First-principles data

formula; symmetry; theory; result
Li4CTe6O; P-62m, #189; GGA-PBE; "unit-cell volume 283.6 Å³; number of atoms in the cell 12"
CdZn2Se3; P3m1, #156; r²SCAN+D3(BJ); "unit-cell volume (6 atoms) 144.9 Å³; volume per atom 24.14 Å³"
KLiSeO4; Imm2, #44; r²SCAN; "unit-cell volume 258.1 Å³; number of atoms in the cell 14; volume per atom 18.43 Å³"
CsTi2Cl7; P2/c, #13; r²SCAN; unit-cell volume (20 atoms) 536.6 Å³